Simulation summary

r2SCAN meta-GGA run on YGe0.5Ga0.5 [Cmcm], randomly substituted solid solution finished: mixing energy = -28.6 meV/atom, interaction parameter = -0.229 eV per shared site, net spin moment = 0.08 μB/atom, density = 5.72 g/cm³, volume above Vegard's law = -0.3 %
r2SCAN meta-GGA run on Hf0.875V0.125O2 [P2_1/c], randomly substituted solid solution finished: mixing energy = 23.3 meV/atom, interaction parameter = 0.639 eV per shared site, net spin moment = 0.04 μB/atom, density = 9.54 g/cm³, volume above Vegard's law = 0.7 %
r2SCAN meta-GGA run on Nb2.5V2.5Se4 [I4/m], randomly substituted solid solution finished: mixing energy = 57.6 meV/atom, interaction parameter = 0.415 eV per shared site, density = 6.74 g/cm³, volume above Vegard's law = -1.2 %
r2SCAN+U run on LaTi0.875Sc0.125O3 [Pnma], randomly substituted solid solution finished: mixing energy = 1.5 meV/atom, interaction parameter = 0.067 eV per shared site, density = 6.13 g/cm³, volume above Vegard's law = 0.0 %
r2SCAN+U run on Mn0.5Fe0.5SiO3 [P21/c], random alloy finished: mixing energy = 1.6 meV/atom, interaction parameter = 0.033 eV per shared site, net spin moment = 0.00 μB/atom, density = 3.87 g/cm³, volume above Vegard's law = 0.0 %
r2SCAN meta-GGA run on NbV0.5P0.5O5 [Pnma], randomly substituted solid solution finished: mixing energy = 6.5 meV/atom, interaction parameter = 0.181 eV per shared site, density = 3.34 g/cm³, volume above Vegard's law = -2.4 %
r2SCAN meta-GGA run on Mo0.5Cr0.5Si2 [P6_222], randomly substituted solid solution finished: mixing energy = 22.5 meV/atom, interaction parameter = 0.271 eV per shared site, density = 5.76 g/cm³, volume above Vegard's law = 0.6 %
r2SCAN meta-GGA run on Ag0.733Cu0.267AlO2 [R-3m], randomly substituted solid solution finished: mixing energy = 10.8 meV/atom, interaction parameter = 0.220 eV per shared site, density = 6.01 g/cm³, volume above Vegard's law = 0.0 %
r2SCAN meta-GGA run on Sc0.75Mo0.25N [Fm-3m], randomly substituted solid solution finished: mixing energy = -99.0 meV/atom, interaction parameter = -1.056 eV per shared site, net spin moment = 0.00 μB/atom, density = 5.45 g/cm³, volume above Vegard's law = -1.7 %
r2SCAN meta-GGA run on Cu2Cd0.25Fe0.75GeSe4 [I-42m], randomly substituted solid solution finished: mixing energy = 2.0 meV/atom, interaction parameter = 0.086 eV per shared site, density = 5.53 g/cm³, volume above Vegard's law = -0.1 %
r2SCAN meta-GGA run on Nb2.25Ti0.75B4 [Immm], randomly substituted solid solution finished: mixing energy = -26.0 meV/atom, interaction parameter = -0.324 eV per shared site, density = 6.66 g/cm³, volume above Vegard's law = 0.0 %
r2SCAN+rVV10 run on CdZnTe (Cd content 25.7%) [F-43m], randomly substituted solid solution finished: mixing energy = 8.1 meV/atom, interaction parameter = 0.085 eV per shared site, density = 5.74 g/cm³, volume above Vegard's law = -0.2 %